| Compound | Symmetry | Functional | Mean Sr–neighbor distance (6 nearest neighbors) [Å] | Mean Ca–neighbor distance (6 nearest neighbors) [Å] |
|---|---|---|---|---|
| BaSr₃CaO₅ | No. 8 | DFT (r2SCAN) | 2.585 | 2.498 |